formula  space group  method  result
CsPaTeO6  Imma, orthorhombic  r²SCAN  volume of the conventional unit cell 641.2 Å³; number of formula units Z 4; volume per atom 17.81 Å³
ZrTiO4  Cmmm, orthorhombic  LDA  volume of the conventional unit cell (12 atoms) 135.2 Å³
TcAl2  I4/mmm, tetragonal  r²SCAN  volume of the conventional unit cell 85.86 Å³; number of atoms in the cell 6
K2MgCrF6  I4/mmm, tetragonal  CHGNet 0.3.0 (machine-learned potential)  volume of the conventional unit cell (Z = 2) 288.1 Å³
Mg2LiCuV2O8  Amm2, orthorhombic  r²SCAN+D3(BJ)-ATM  volume of the conventional unit cell (28 atoms) 300.5 Å³; volume per atom 10.73 Å³
RbSrSb  P6_3/mmc, hexagonal  HSE12  volume of the conventional unit cell (Z = 2) 222.2 Å³
Fe14MnCo  I4/mmm, tetragonal  PBEsol  volume of the conventional unit cell (32 atoms) 347.7 Å³
Mg2RhIn3  R-3m, rhombohedral  r²SCAN  volume of the conventional unit cell (hexagonal axes) 378.8 Å³; number of formula units Z 3
NaLiAgF6  P-31c, trigonal  PBEsol  volume of the conventional unit cell (18 atoms) 232.7 Å³
Ba2Zn2AsSbF2  P4mm  r²SCAN  volume of the conventional unit cell (Z = 1) 184.3 Å³
W2ZrMoTe8  Pm, monoclinic  PBE+D3(BJ)  volume of the conventional unit cell 299.9 Å³; number of atoms in the cell 12
Ir2Co3  I4/mmm, tetragonal  PET-OMat-S (machine-learned potential)  volume of the conventional unit cell (10 atoms) 124.6 Å³
CaGaC  P4/nmm, tetragonal  r²SCAN+D3(BJ)  volume of the conventional unit cell (6 atoms) 103.4 Å³
RbPBr6  C2/m, monoclinic  HSE06  volume of the conventional unit cell (Z = 2) 599.6 Å³
NaCu2O2  Pnma, orthorhombic  r²SCAN+U  volume of the conventional unit cell 236.2 Å³; number of formula units Z 4
Chevrel-phase LaMo6Se8  -  r²SCAN  volume of the conventional unit cell (hexagonal axes) 958.5 Å³; number of formula units Z 3
PbSi2C3  Imm2  PBE  volume of the conventional unit cell 152.9 Å³; number of atoms in the cell 12
La2ReO5  I4/m, tetragonal  r²SCAN  volume of the conventional unit cell 482.6 Å³; number of atoms in the cell 32; volume per atom 15.08 Å³
rocksalt YP  -  r²SCAN  volume of the conventional unit cell 183.4 Å³; number of formula units Z 4
clinopyroxene LiCrGe2O6  P2_1/c, monoclinic  vdW-DF-cx  volume of the conventional unit cell 432.4 Å³; number of atoms in the cell 40; volume per atom 10.81 Å³
MgAlF5·2H2O  Imma  r²SCAN+rVV10  volume of the conventional unit cell (Z = 4) 470.1 Å³; volume per atom 9.040 Å³
BeCd5S2Te4  P3m1  LDA  volume of the conventional unit cell (12 atoms) 332.0 Å³
V3CoB2  Pmm2, orthorhombic  r²SCAN  volume of the conventional unit cell 120.7 Å³; number of atoms in the cell 12
BaCu2(AsO4)2  P2_1/c, monoclinic  r²SCAN  volume of the conventional unit cell (26 atoms) 364.0 Å³
BeHF  I2_12_12_1, orthorhombic  r²SCAN+D3(BJ)  volume of the conventional unit cell 119.3 Å³; number of atoms in the cell 12; volume per atom 9.943 Å³
zinc-blende SiGe  F-43m  PBEsol  volume of the conventional unit cell 169.9 Å³; number of formula units Z 4; volume per atom 21.23 Å³
NaAg4Sb2  R-3m  SevenNet-0 (machine-learned potential)  volume of the conventional unit cell (hexagonal axes) 478.9 Å³; number of formula units Z 3; volume per atom 22.81 Å³
K2SnSe3  P-1, triclinic  r²SCAN+rVV10  volume of the conventional unit cell (Z = 2) 390.1 Å³
HfTiRu2  Fm-3m, cubic  r²SCAN  volume of the conventional unit cell 250.7 Å³; number of formula units Z 4; volume per atom 15.67 Å³
YTi2Ga2  I4/mmm, tetragonal  PET-OMat-S (machine-learned potential)  volume of the conventional unit cell 198.2 Å³; number of formula units Z 2
monoclinic ZrO2  P21/c  r²SCAN+rVV10  volume of the conventional unit cell (Z = 4) 140.2 Å³
Sr4Ir4Ga2SnGe  I4mm, tetragonal  r²SCAN  volume of the conventional unit cell (24 atoms) 578.8 Å³